First-principles data

1. Al₂GaW in I4/mmm, #139: MACE-MPA-0 (machine-learned potential) conventional cell volume 114.5 Å³, number of atoms in the cell 8, volume per atom 14.32 Å³
2. PuTl₂NaF₆ in C2/m, #12: r²SCAN unit cell volume 359.6 Å³, number of atoms in the cell 20
3. CdInAlO4 in R3m: SevenNet-l3i5+D3(BJ) (machine-learned potential) unit-cell volume (hexagonal axes, 21 atoms) 262.2 Å³, volume per atom 12.49 Å³
4. Co5IrNi3 in P31m: PET-OMat-S (machine-learned potential) unit cell volume 101.8 Å³, number of formula units Z 1, volume per atom 11.31 Å³
5. RuRbO₃ in R-3m, #166: SevenNet-l3i5 (machine-learned potential) unit cell volume (hexagonal axes, Z = 6) 473.6 Å³
6. PtSr₃Ba₂ in C2/m, #12: PET-OMAD-S (machine-learned potential) conventional cell volume 565.9 Å³, number of atoms in the cell 12
7. InZn₃Pt₄Mg₄ in P-43m, #215: r²SCAN+D3(BJ)-ATM volume of the conventional unit cell 227.1 Å³, number of atoms in the cell 12, volume per atom 18.92 Å³
8. In₄P₃N in Cm, #8: SevenNet-0 (machine-learned potential) cell volume V 379.5 Å³, number of atoms in the cell 16, volume per atom 23.72 Å³
9. Cu₃SbSe₃ in Pnma, #62: r²SCAN cell volume V (Z = 4) 580.4 Å³
10. Cu₂Pt₃Sr in P6/mmm, #191: PET-OMat-S (machine-learned potential) unit cell volume 106.8 Å³, number of formula units Z 1
11. Au₃Cu₄ in Immm, #71: r²SCAN cell volume 197.7 Å³, number of formula units Z 2
12. PbSr in Cmcm, #63: DFT-LDA volume of the unit cell (Z = 4) 271.0 Å³, volume per atom 33.88 Å³
13. Al₃ZnNi₃Fe in P4mm, #99: SevenNet-0 (machine-learned potential) unit cell volume (8 atoms) 95.64 Å³
14. Rb2Au3Tl in Pmma: r²SCAN volume of the conventional unit cell (Z = 2) 356.4 Å³
15. Cu₉EuMg₂ in P6₃/mmc, #194: DFT-LDA cell volume V (Z = 2) 330.1 Å³
16. TaVWRu in P4mm: PET-MAD-S 1.6 (machine-learned potential) unit cell volume (4 atoms) 60.69 Å³